At the DFT-r2SCAN level, La6RuAu5 (Immm) shows a DOS at EF with SOC of 0.80 per eV per atom.
According to r²SCAN+rVV10, SbSr2 (101) (I4/mmm, No. 139) (Sr-terminated, with Sb beneath) has a work function of 2.32 eV.
According to B3PW91, Cs3NaTe (Pm-3m, No. 221) has a calculated Eg of 1.15 eV.
At the r²SCAN+rVV10 with HSE06 band edges level, the monoclinic As2Te3(201)/tetragonal SnO2(100) heterointerface shows a valence band offset Ev(As2Te3) − Ev(SnO2) of 3.08 eV and a conduction band offset Ec(As2Te3) − Ec(SnO2) of 0.891 eV.
According to DFT-r2SCAN, AuSc4Zn3 (P4/mmm, No. 123) has an incompressibility of 89 GPa.
At the MACE-MPA-0 (machine-learned potential) level, ordered In1.5Ga0.5Ge2O7 (R-3m, No. 166) (remark: without LO-TO splitting) shows a highest Γ-point phonon frequency of 759 cm-1.
According to DFT-r2SCAN, lithium tetrachlorogallate (100) (P2_1/c, No. 14) (Cl-terminated, with Li beneath) has a calculated Eg,surf of 5.19 eV.
According to PET-OMAD-S (machine-learned potential), Ca3CuAl3Sn2 (P-62m) has a C44 of 50.82 GPa, a polycrystalline Poisson's ratio ν (Hill average) of 0.219, a polycrystalline longitudinal elastic wave velocity vl of 4.999 km s⁻¹, an aggregate shear-wave velocity VS of 3.000 km s⁻¹ and a Debye temperature (elastic) of 352.4 K.
At the DFT-HSE06 level, Be hopping between interstitial positions in α-quartz germanium dioxide (2+ charge state) shows a migration energy barrier along the [0 0 1] direction of 0.50 eV.
According to DFT-r2SCAN, SSeSi (Cc, No. 9) has an average volume per atom of 24.5 Å³/atom.
According to vdW-DF-cx, CdLi2SiTe4 (I-42m, No. 121) (remark: doubtful) has a hole effective mass (harmonic mean over directions) of 0.959 m0.
According to r²SCAN+rVV10, Ni(IO3)2·2H2O (Pbca, No. 61) has a size of the spin moment per nickel atom with spin-orbit interaction included of 1.66 Bohr magnetons.
According to r²SCAN+U, grattarolaite (Fe3O7P) (R3m, No. 160) has an elastic shear modulus of 54 GPa and a Young's modulus (Y) of 145 GPa.
According to r²SCANh, Ti2ON2 (P1) has a formation energy from the elements of -2.17 eV per atom.
At the HSE12 level, CaPRu (P4/nmm, No. 129) shows a DOS within ~0.2 eV of EF of 0.511 states/eV per atom.
According to r²SCAN+rVV10, vacancy-ordered double perovskite cesium hexabromostannate (Fm-3m, No. 225) has a mean on-site interatomic force constant (IFC) for Cs of 23 N/m, a mean on-site interatomic force constant (IFC) for Sn of 193 N/m and a mean on-site interatomic force constant (IFC) for Br of 60 N/m.